With r²SCAN+rVV10, we obtain for cadmium indium selenide (space group I4̄2m) an elastic tensor component C11 of 50.3 GPa, an elastic tensor component C12 of 36.9 GPa, an elastic tensor component C13 of 26.1 GPa, an elastic tensor component C33 of 44.0 GPa, an elastic tensor component C44 of 21.5 GPa and an elastic tensor component C66 of 31.9 GPa.

With r²SCAN+rVV10, we obtain for CsYbI₃ (space group Pnma) an elastic tensor component C11 of 29.1 GPa, an elastic tensor component C12 of 12.1 GPa, an elastic tensor component C13 of 15.9 GPa, an elastic tensor component C22 of 35.8 GPa, an elastic tensor component C23 of 13.5 GPa and an elastic tensor component C33 of 21.8 GPa.

Calculations on Ba5Si2As (space group I4/mcm) with DFT (r2SCAN) yield an elastic tensor component C11 of 59.6 GPa, an elastic tensor component C12 of 16.5 GPa, an elastic tensor component C13 of 18.8 GPa, an elastic tensor component C33 of 38.5 GPa, an elastic tensor component C44 of 15.8 GPa and an elastic tensor component C66 of 20.4 GPa.

With DFT (r2SCAN), we obtain for Mg₂Pt₃Au₃ (space group Pmmm) an elastic tensor component C11 of 228 GPa, an elastic tensor component C12 of 135 GPa, an elastic tensor component C13 of 141 GPa, an elastic tensor component C22 of 223 GPa, an elastic tensor component C23 of 136 GPa and an elastic tensor component C33 of 220 GPa.

Calculations on Y₂Zn₃Ga₂ (space group C2/m) with DFT (r2SCAN) yield an elastic tensor component C46 of -9.3 GPa.

Calculations on Zr₄InAlN₂ (space group P6̄m2) with DFT (r2SCAN) yield an elastic tensor component C11 of 272 GPa, an elastic tensor component C12 of 77.8 GPa, an elastic tensor component C13 of 93.4 GPa, an elastic tensor component C33 of 247 GPa and an elastic tensor component C44 of 102 GPa.

Calculations on Sc₃Ga₄ (space group Immm) with DFT (r2SCAN) yield an elastic tensor component C44 of 68.4 GPa, an elastic tensor component C55 of 55.5 GPa and an elastic tensor component C66 of 90.1 GPa.

Calculations on La₂Rh₃Zn (space group R3̄m) with DFT (r2SCAN) yield an elastic tensor component C11 of 170 GPa, an elastic tensor component C12 of 66.5 GPa, an elastic tensor component C13 of 94.6 GPa, an elastic tensor component C33 of 219 GPa, an elastic tensor component C44 of 22.8 GPa and an elastic tensor component C14 of 9.7 GPa.

With DFT (r2SCAN), we obtain for LaCuMg₂S₄ (space group Cmcm) an elastic tensor component C44 of 25.4 GPa, an elastic tensor component C55 of 41.0 GPa and an elastic tensor component C66 of 38.0 GPa.

With r²SCAN+U, we obtain for MgFeF₅ (space group C2/c) an elastic tensor component C11 of 197 GPa, an elastic tensor component C12 of 24.7 GPa, an elastic tensor component C13 of 59.2 GPa, an elastic tensor component C22 of 168 GPa, an elastic tensor component C23 of 51.7 GPa and an elastic tensor component C33 of 132 GPa.

With DFT (r2SCAN), we obtain for Ca4Ag2Ge (space group R-3m) an elastic tensor component C11 of 63.1 GPa, an elastic tensor component C12 of 23.4 GPa, an elastic tensor component C13 of 20.2 GPa, an elastic tensor component C33 of 57.1 GPa, an elastic tensor component C44 of 22.7 GPa and an elastic tensor component C14 of 3.4 GPa.

With DFT (r2SCAN), we obtain for La3Zn3In2 (space group Cmcm) an elastic tensor component C11 of 91.8 GPa, an elastic tensor component C12 of 42.0 GPa, an elastic tensor component C13 of 30.8 GPa, an elastic tensor component C22 of 92.9 GPa, an elastic tensor component C23 of 28.7 GPa and an elastic tensor component C33 of 88.7 GPa.

Calculations on C₁₃H₁₆Ru (space group P1̄) with r²SCAN+rVV10 yield an elastic tensor component C45 of 0.4 GPa, an elastic tensor component C46 of -2.5 GPa and an elastic tensor component C56 of -0.4 GPa.

With r²SCAN+rVV10, we obtain for BaAg₂SnTe₃Se (space group P1) an elastic tensor component C45 of 1.8 GPa, an elastic tensor component C46 of 3.1 GPa and an elastic tensor component C56 of -2.9 GPa.

With DFT (r2SCAN), we obtain for Y₄Ni₂Zn₃ (space group P2/m) an elastic tensor component C11 of 121 GPa, an elastic tensor component C12 of 38.7 GPa, an elastic tensor component C13 of 44.6 GPa, an elastic tensor component C22 of 98.5 GPa, an elastic tensor component C23 of 55.5 GPa and an elastic tensor component C33 of 110 GPa.

With DFT (r2SCAN), we obtain for Ba2Ag(BO3)2 (space group C2/m) an elastic tensor component C44 of 30.1 GPa, an elastic tensor component C55 of 23.8 GPa, an elastic tensor component C66 of 15.5 GPa, an elastic tensor component C15 of 5.0 GPa, an elastic tensor component C25 of 2.1 GPa and an elastic tensor component C35 of 6.2 GPa.

With DFT (r2SCAN), we obtain for Sc₂GaP (space group Cmcm) an elastic tensor component C44 of 50.6 GPa, an elastic tensor component C55 of 89.7 GPa and an elastic tensor component C66 of 48.7 GPa.

With DFT (r2SCAN), we obtain for Ti5MoC6 (space group C2/m) an elastic tensor component C46 of 14.7 GPa.

Calculations on PdTiSe4 (space group P2/m) with r²SCAN+rVV10 yield an elastic tensor component C11 of 89.6 GPa, an elastic tensor component C12 of 27.6 GPa, an elastic tensor component C13 of 27.0 GPa, an elastic tensor component C22 of 118 GPa, an elastic tensor component C23 of 24.9 GPa and an elastic tensor component C33 of 26.8 GPa.

Calculations on Ga4TiO8 (space group C2/m) with DFT (r2SCAN) yield an elastic tensor component C11 of 206 GPa, an elastic tensor component C12 of 134 GPa, an elastic tensor component C13 of 119 GPa, an elastic tensor component C22 of 390 GPa, an elastic tensor component C23 of 101 GPa and an elastic tensor component C33 of 320 GPa.

Calculations on TiPd4Au4 (space group I4/mmm) with DFT (r2SCAN) yield an elastic tensor component C11 of 222 GPa, an elastic tensor component C12 of 123 GPa, an elastic tensor component C13 of 156 GPa, an elastic tensor component C33 of 227 GPa, an elastic tensor component C44 of 77.4 GPa and an elastic tensor component C66 of 42.7 GPa.

Calculations on Sr2Mn2O4Te (space group Pnma) with DFT (r2SCAN) yield an elastic tensor component C11 of 121 GPa, an elastic tensor component C12 of 36.7 GPa, an elastic tensor component C13 of 55.9 GPa, an elastic tensor component C22 of 142 GPa, an elastic tensor component C23 of 40.0 GPa and an elastic tensor component C33 of 119 GPa.

Calculations on Ca₂NiRuSn₄ (space group Amm2) with DFT (r2SCAN) yield an elastic tensor component C11 of 117 GPa, an elastic tensor component C12 of 77.8 GPa, an elastic tensor component C13 of 37.2 GPa, an elastic tensor component C22 of 136 GPa, an elastic tensor component C23 of 41.5 GPa and an elastic tensor component C33 of 103 GPa.

Calculations on Ti4MoFe3 (space group P4/mmm) with DFT (r2SCAN) yield an elastic tensor component C11 of 338 GPa, an elastic tensor component C12 of 143 GPa, an elastic tensor component C13 of 120 GPa, an elastic tensor component C33 of 335 GPa, an elastic tensor component C44 of 72.5 GPa and an elastic tensor component C66 of 69.4 GPa.